Computed values

ScTa3V2Fe12 in I-4m2, #119 (double counting: fixed, bands: r2scan, kelvin: 600) was studied in r2SCAN+DMFT at 600 K with a fixed double counting, where its spectral weight on magnetic ions normalised to the total at the poorer edge of the DMFT energy gap, assigned 0 if there is no gap or a broad band sets it equals 0.00 %.

Within HSE06 + spin-orbit coupling, electrons in ilmenite-type MgSnO3 in R-3 is found to have a Seebeck coefficient at 300 K and a carrier concentration of 1e+18 cm⁻³ of -348 uV/K, a Seebeck coefficient at 300 K and a carrier concentration of 1e+19 cm⁻³ of -163 uV/K and a Seebeck coefficient at 300 K and a carrier concentration of 1e+20 cm⁻³ of -46 uV/K.

Within Stillinger-Weber (force field), Cd3Hg3Se2Te4 in Cm, #8 (-1.2% uniaxial strain along [010]) (remark: without LO-TO splitting) is found to have a highest-frequency Γ mode without LO–TO splitting of 235 1/cm.

Within r2SCAN+rVV10, RbGd2CuSe4 in Cmcm, #63 is found to have a me*[100] of 0.34 m0, a me*[010] of 1.2 m0 and an electron m* (∥ c) of 3.0 m0.